Simulation summary

When hexagonal TaB2 (under +1.8% shear between [1-100] and [0001]) is calculated with DFT-PBEsol (remark: without LO-TO splitting), the maximum zone-center phonon frequency (no LO-TO splitting) is 813 cm⁻¹.

When GeIr2Se3 (space group R-3) (element: Ge) is calculated with a learned potential, harmonic, on a structure that the potential relaxed and DFT didn't, the lowest Γ-point optical phonon frequency from a machine-learned potential (negative if imaginary) is 90 cm⁻¹, the highest Γ-point phonon frequency without LO-TO splitting (machine-learning potential) is 267 cm⁻¹, the lowest cell-doubling zone-boundary phonon frequency (MLIP, imaginary modes shown as negative) is 62 cm⁻¹, the most negative phonon frequency (MLIP, 0 if no imaginary modes) is 0 cm⁻¹, the upper limit of the phonon spectrum predicted by an ML potential is 269 cm⁻¹ and the average vibrational frequency calculated with a machine-learned force field is 177 cm⁻¹.